* LaNi2Si2 [I4/mmm]: DFT (r2SCAN) vibrational entropy (50 K) 12.5 J/(mol K), vibrational entropy (100 K) 46.5 J/(mol K), vibrational entropy (200 K) 107.0 J/(mol K), vibrational entropy (298 K) 151.0 J/(mol K), vibrational entropy (600 K) 234.0 J/(mol K), vibrational entropy (1000 K) 296.5 J/(mol K)
* Sr4SbPO [I4mm]: r2SCAN+rVV10 vibrational entropy (50 K) 39.9 J/(mol K), vibrational entropy (100 K) 106.4 J/(mol K), vibrational entropy (200 K) 203.0 J/(mol K), vibrational entropy (298 K) 266.7 J/(mol K), vibrational entropy (600 K) 385.0 J/(mol K), vibrational entropy (1000 K) 473.2 J/(mol K)
* SrGa2Se2S2 [Cccm]: r2SCAN+rVV10 vibrational entropy (50 K) 29.4 J/(mol K), vibrational entropy (100 K) 84.7 J/(mol K), vibrational entropy (200 K) 174.3 J/(mol K), vibrational entropy (298 K) 236.6 J/(mol K), vibrational entropy (600 K) 353.5 J/(mol K), vibrational entropy (1000 K) 441.7 J/(mol K)
* Th(SO4)(OH)2 [Pnma]: DFT (r2SCAN) vibrational entropy (50 K) 17 J/(mol K), vibrational entropy (100 K) 52 J/(mol K), vibrational entropy (200 K) 118 J/(mol K), vibrational entropy (298 K) 174 J/(mol K), vibrational entropy (600 K) 302 J/(mol K), vibrational entropy (1000 K) 411 J/(mol K)
* Sr4Ti3IrO12 [P4/m]: DFT (r2SCAN) vibrational entropy (50 K) 26 J/(mol K), vibrational entropy (100 K) 110 J/(mol K), vibrational entropy (200 K) 286 J/(mol K), vibrational entropy (298 K) 432 J/(mol K), vibrational entropy (600 K) 740 J/(mol K), vibrational entropy (1000 K) 984 J/(mol K)
* NiSn(PO4)2 [P21/m]: r2SCAN+U vibrational entropy (50 K) 10 J/(mol K), vibrational entropy (100 K) 42 J/(mol K), vibrational entropy (200 K) 119 J/(mol K), vibrational entropy (298 K) 187 J/(mol K), vibrational entropy (600 K) 347 J/(mol K), vibrational entropy (1000 K) 486 J/(mol K)
* TlMo2O2Cl7 [Pmmn]: r2SCAN+U+rVV10 vibrational entropy (50 K) 79 J/(mol K), vibrational entropy (100 K) 176 J/(mol K), vibrational entropy (200 K) 324 J/(mol K), vibrational entropy (298 K) 426 J/(mol K), vibrational entropy (600 K) 620 J/(mol K), vibrational entropy (1000 K) 769 J/(mol K)
* Cu3AsS4 [P-43m]: DFT (r2SCAN) vibrational entropy (50 K) 28.0 J/(mol K), vibrational entropy (100 K) 84.0 J/(mol K), vibrational entropy (200 K) 182.4 J/(mol K), vibrational entropy (298 K) 252.0 J/(mol K), vibrational entropy (600 K) 385.6 J/(mol K), vibrational entropy (1000 K) 486.4 J/(mol K); vs expt.: Cu3AsS4 (phase not stated): standard entropy = 278 J/(mol K) (298 K, EMF)
* Y2MnTe4 [Fd-3m]: r2SCAN+rVV10 vibrational entropy (50 K) 53.2 J/(mol K), vibrational entropy (100 K) 130.2 J/(mol K), vibrational entropy (200 K) 236.6 J/(mol K), vibrational entropy (298 K) 303.1 J/(mol K), vibrational entropy (600 K) 422.8 J/(mol K), vibrational entropy (1000 K) 511.7 J/(mol K)
* RbKHg2As2 [P-3m1]: r2SCAN+rVV10 vibrational entropy (50 K) 62.4 J/(mol K), vibrational entropy (100 K) 136.8 J/(mol K), vibrational entropy (200 K) 231.0 J/(mol K), vibrational entropy (298 K) 288.6 J/(mol K), vibrational entropy (600 K) 391.8 J/(mol K), vibrational entropy (1000 K) 468.0 J/(mol K)
* Bi2SiO5 [Cmc21]: DFT (r2SCAN) vibrational entropy (50 K) 21.6 J/(mol K), vibrational entropy (100 K) 60.0 J/(mol K), vibrational entropy (200 K) 128.0 J/(mol K), vibrational entropy (298 K) 183.2 J/(mol K), vibrational entropy (600 K) 300.8 J/(mol K), vibrational entropy (1000 K) 396.8 J/(mol K)
* CaNiGe [P4/nmm]: DFT (r2SCAN) vibrational entropy (50 K) 10.2 J/(mol K), vibrational entropy (100 K) 34.5 J/(mol K), vibrational entropy (200 K) 75.6 J/(mol K), vibrational entropy (298 K) 102.9 J/(mol K), vibrational entropy (600 K) 153.9 J/(mol K), vibrational entropy (1000 K) 191.7 J/(mol K)
* Ca3Mg2Cu2P4 [P-3m1]: DFT (r2SCAN) vibrational entropy (50 K) 18 J/(mol K), vibrational entropy (100 K) 81 J/(mol K), vibrational entropy (200 K) 210 J/(mol K), vibrational entropy (298 K) 305 J/(mol K), vibrational entropy (600 K) 486 J/(mol K), vibrational entropy (1000 K) 625 J/(mol K)
* Rb7NaSi8 [Pa-3]: DFT (r2SCAN) vibrational entropy (50 K) 142 J/(mol K), vibrational entropy (100 K) 302 J/(mol K), vibrational entropy (200 K) 518 J/(mol K), vibrational entropy (298 K) 662 J/(mol K), vibrational entropy (600 K) 930 J/(mol K), vibrational entropy (1000 K) 1131 J/(mol K)
* ScAuSi [P-6m2]: DFT (r2SCAN) vibrational entropy (50 K) 9.6 J/(mol K), vibrational entropy (100 K) 30.9 J/(mol K), vibrational entropy (200 K) 67.8 J/(mol K), vibrational entropy (298 K) 94.2 J/(mol K), vibrational entropy (600 K) 144.0 J/(mol K), vibrational entropy (1000 K) 181.8 J/(mol K)
* lead zirconate (PbZrO3) [P21/c]: DFT (r2SCAN) vibrational entropy (50 K) 16.0 J/(mol K), vibrational entropy (100 K) 42.5 J/(mol K), vibrational entropy (200 K) 90.5 J/(mol K), vibrational entropy (298 K) 128.5 J/(mol K), vibrational entropy (600 K) 207.0 J/(mol K), vibrational entropy (1000 K) 268.5 J/(mol K)